DFT results

At the HSE06 with spin-orbit coupling level, AgHg2GaTe4 (Pm) shows a fraction of the valence-band-edge spin texture along a single axis (HSE06) of 99 %, a spin splitting at the top of the valence band with the HSE06 hybrid functional of 92 meV, a Rashba spin-orbit coupling parameter at the top of the valence band in HSE06 of 4.60 eV Å, a HSE06-calculated overall uniaxial share of spin polarisation at the valence band edge of 77 % and a valence-band-edge valley splitting calculated with HSE06 of 0.000 meV.